{"compound": "Mn7O6Br2", "space_group": "P-4m2", "method": "r²SCAN+U", "remark": "the magnetic order is undecided", "largest local moment [μB]": 4.02, "magnetization [T]": 0.24, "min(E_non-FM) − E_FM [meV per magnetic atom]": -157}
{"compound": "nickel ruthenium fluoride NiRuF7", "space_group": "Imma, no. 74", "method": "r²SCAN+U", "largest local moment [μB]": 1.71, "magnetization [T]": 0.09, "min(E_non-FM) − E_FM [meV per magnetic atom]": -16}
{"compound": "tetragonal spinel CoMn2O4", "measured": "CoMn2O4 (spinel): saturation moment per atom 0.014 μB (4 K)", "method": "DFT-r2SCAN", "largest local moment [μB]": 3.28, "magnetization [T]": 0.78, "Fermi-level spin polarization magnitude [%]": 100, "min(E_non-FM) − E_FM [meV per magnetic atom]": -111}
{"compound": "lithium manganese nitride Li2MnN2", "space_group": "I4_1/amd, no. 141", "method": "DFT-r2SCAN", "largest local moment [μB]": 2.63, "magnetization [T]": 0.00, "Fermi-level spin polarization magnitude [%]": 0.0, "min(E_non-FM) − E_FM [meV per magnetic atom]": -19}
{"compound": "barium manganese niobium oxide Ba4Mn2Nb2O11", "space_group": "Pm, no. 6", "method": "r²SCAN+U", "largest local moment [μB]": 3.90, "magnetization [T]": 0.00, "min(E_non-FM) − E_FM [meV per magnetic atom]": -105}
{"compound": "quadruple perovskite CaCu3Mn4O12", "space_group": "Im-3", "method": "r²SCAN+U", "largest local moment [μB]": 2.58, "magnetization [T]": 0.56}
{"compound": "potassium copper fluoride KCu2F7", "space_group": "I4/mmm, no. 139", "method": "DFT-r2SCAN", "largest local moment [μB]": 1.02, "magnetization [T]": 0.00, "min(E_non-FM) − E_FM [meV per magnetic atom]": -107.2}
{"compound": "AlFeO8P2", "space_group": "C2, no. 5", "method": "r²SCAN+U", "largest local moment [μB]": 3.86, "magnetization [T]": 0.00, "min(E_non-FM) − E_FM [meV per magnetic atom]": -6}